DFT results

Compound & Space group & Method & Y 4d PDOS at E$_{F}$ (states/eV/Y atom) & Rh 4d PDOS at E$_{F}$ (states/eV/Rh atom) & In 5s PDOS at E$_{F}$ (states/eV/In atom) & In 5p PDOS at E$_{F}$ (states/eV/In atom) \\
\hline
YRh$_{4}$In$_{3}$ & P4/mmm, #123 & DFT-r2SCAN & 0.12 & 0.27 & 0.027 & 0.15 \\